DFT results

According to r²SCAN+rVV10, Rb2Na2CdP2 (rubidium sodium cadmium phosphide) [R-3m] has a hole mass (in the ab plane) of 2.9 m_e and a hole mass (along c) of 1.8 m_e.
According to r²SCAN+rVV10, Fr2LiAlAs2 (francium lithium aluminum arsenide) [Ibam] has a hole mass (along a) of 1.1 m_e and a hole mass (along c) of 2.4 m_e.
At the r²SCAN level, FeSeS [Pmn21] shows a hole mass (along b) of 0.64 m_e, a hole mass (along c) of 1.4 m_e and a hole mass (along a) of 1.5 m_e.
At the r²SCAN level, CeY2PuO8 [Pmmm] shows a hole mass (along c) of 1.7 m_e, a hole mass (along a) of 3.5 m_e and a hole mass (along b) of 4.7 m_e.
At the r²SCAN+rVV10 level, C18H15ClN2O2 [P-1] shows a hole mass (at 7° from the normal to the bc plane) of 3.1 m_e and a hole mass (at 6° from [011]) of 10 m_e.
At the r²SCAN level, ScRuH3 (scandium ruthenium hydride) [Cmc21] shows a hole mass (along c) of 2.0 m_e, a hole mass (along a) of 3.1 m_e and a hole mass (along b) of 3.8 m_e.
According to r²SCAN+rVV10, Sr5Sn2Te2 (strontium tin telluride) [Cmce] has a hole mass (along c) of 0.63 m_e, a hole mass (along b) of 0.69 m_e and a hole mass (along a) of 28 m_e.
At the r²SCAN+rVV10 level, CsAu2AsSe4 [I222] shows a hole mass (along b) of 0.48 m_e, a hole mass (along c) of 0.62 m_e and a hole mass (along a) of 2.2 m_e.
At the r²SCAN+rVV10 level, Cs2TlYBr6 (cesium thallium yttrium bromide) [P21/c] shows a hole mass (at 7° from a) of 1.1 m_e, a hole mass (at 7° from the normal to the ab plane) of 1.4 m_e and a hole mass (along b) of 2.1 m_e.
At the r²SCAN+rVV10 level, PbO (lead oxide) [Aem2] shows a hole mass (along a) of 1.2 m_e, a hole mass (along b) of 2.2 m_e and a hole mass (along c) of 2.4 m_e.
According to r²SCAN+U, BaYZn3CoO7 [Cmc21] has a hole mass (along a) of 1.0 m_e, a hole mass (along c) of 14 m_e and a hole mass (along b) of 27 m_e.
According to r²SCAN+rVV10, C10H18I2O4Sn [C2/c] has a hole mass (along c) of 0.92 m_e.